Simulation summary

Al$_{3}$Ga$_{2}$CuMg$_{3}$ (P$\bar{6}$2m) | DFT-HSE06 | unit-cell volume: 158.9 Å³ | number of formula units Z: 1